First-principles data

Ca5Rh in Pnma was studied in r2SCAN+rVV10, where its total magnetic moment equals 0.00 μB/formula unit.

Within r2SCAN+rVV10, tetragonal SrAgCuSiSe$_4$ in I$\bar{4}$ is found to have a total magnetic moment of 0.00 μB/formula unit.

Within r²SCAN, rhombohedral LiRhF$_6$ in R$\bar{3}$ is found to have a total magnetic moment of 0.00 μB/formula unit.

cubic BaLa$_3$O$_3$ in Pm$\bar{3}$m was studied in r²SCAN (remark: the magnetic order is undecided), where its total magnetic moment equals 1.02 μB/formula unit.

Within r²SCAN, monoclinic YPt$_8$P$_2$ in C2/m is found to have a total magnetic moment of 0.00 μB/formula unit.

Within HSE, tetragonal Cu$_2$CdGeSe$_4$ is found to have a total magnetic moment of 0.00 μB/formula unit.

Within r2SCAN+U+rVV10, monoclinic VCl$_4$ in P2/c (remark: the magnetic order is undecided) is found to have a total magnetic moment of 1.0 μB/formula unit.

Within HSE, clinopyroxene CaFeGe$_2$O$_6$ (remark: other calculations of this phase find no net moment) is found to have a total magnetic moment of 4.0 μB/formula unit.